r²SCAN+rVV10 run on AgAl₃As₂Te₂ (space group P-4m2), absolute temperature 300 K finished: a-axis κph within one 100 nm crystallite = 2.9 W/(m K), intragranular κ_lat along the b axis (grain size 100 nm) = 2.9 W/(m K), phonon thermal conductivity in the c direction inside one 100 nm grain = 0.61 W/(m K)
r²SCAN+SOC run on GaInTe₃ (space group Cc), n-type conduction (remark: The undoped crystal's own electrons and holes change the coefficient by 10 μV/K or more up to 10¹⁸ per cm³ at 900 K, and the second set's often at heavier doping and lower temperature too. Those values hang on the gap, and on giving electrons and holes the same relaxation time. r2SCAN usually makes a gap too narrow. HSE06 gives these bands a gap of 1.18 eV) finished: Seebeck coefficient α for a doping density of 1e+18/cm³ at 900 K = -502 uV/K, Seebeck coefficient α for a doping density of 1e+19/cm³ at 900 K = -453 uV/K, Seebeck coefficient α for a doping density of 1e+20/cm³ at 900 K = -265 uV/K, Seebeck coefficient α for a doping density of 1e+21/cm³ at 900 K = -112 uV/K
r2SCAN run on As₂BGa (space group P3m1) finished: a = 3.675 angstrom, lattice parameter c = 6.178 angstrom
r2SCAN run on CDy₅Ge₃ (space group P6₃/mcm) finished: Dy 5d partial density of states at the Fermi level per eV per Dy atom = 0.70, Ge 4s partial density of states at the Fermi level per eV per Ge atom = 0.007, Ge 4p partial density of states at the Fermi level per eV per Ge atom = 0.69, C 2p partial density of states at the Fermi level per eV per C atom = 0.79
HSE06+D3 run on AgAlSnTe₄ (space group I-4) finished: theoretical VBM–CBM gap = 1.05 eV
r²SCAN+rVV10 run on BrGaHgS (space group P3m1) finished: ΔHf = -0.59 eV/atom
HSE06 run on AlLa₂NiO₆ (space group R-3), spin-polarized, FM finished: mean density of states in a window of roughly ±0.4 eV centred on EF = 0.174 states/eV per atom, spin polarisation near the Fermi level = 100 %, maximum site-projected spin moment = 1.199 μB
r²SCAN shifted to the HSE06 gap run on AuS₂Sc (space group C2/m) finished: n(0) = 2.69, ε_inf = 7.21, refractive index at 589 nm = 3.01, long-wavelength refractive-index anisotropy = 0.363, double refraction for 589 nm light = 0.578, lowest photon energy with direct absorption coefficient α_dir ≥ 1 μm⁻¹ = 2.40 eV
r²SCAN+U+rVV10 run on Cu2GaCl6 (space group C2/m) finished: theoretical smallest direct gap = 0.69 eV
r2SCAN run on beta-dirubidium carbonate finished: nearest-neighbour C–O distance = 1.29 angstrom, nearest-neighbour Rb–O distance = 2.81 angstrom
PET-MAD-S 1.6 (machine-learned potential) run on cristobalite-type BAsO4 (space group I-4), +2.4% biaxial strain in the (110) plane, other dimensions held (remark: without LO-TO splitting) finished: top zone-centre optical mode = 964 cm^-1
r²SCAN+U run on Cr₂O₁₂Si₅ (space group F222) finished: theoretical VBM–CBM gap = 2.20 eV